First-principles data

When SrF₂(110) on top of Al(110) is calculated with r2SCAN+rVV10 (remark: an idealized interface; this method failed its lab check), the static (relaxed-ion) inverse interfacial capacitance is -3.8 m²/F and the relaxed-ion EOT penalty is -1.3 Å. When SiO₂(001) (I4̄2d) (distorted by relaxation) on top of Ta(100) is calculated with r2SCAN+rVV10 (remark: an idealized interface; this method failed its lab check), the static (relaxed-ion) inverse interfacial capacitance is -2.7 m²/F and the relaxed-ion EOT penalty is -0.9 Å.